Computed values

| Crystal | Symmetry | Method | Spontaneous magnetization [T] | Spin polarization P at the Fermi energy [%] |
|---|---|---|---|---|
| VFe4Pd15 | P4/mmm | r²SCAN | 0.78 | -17 |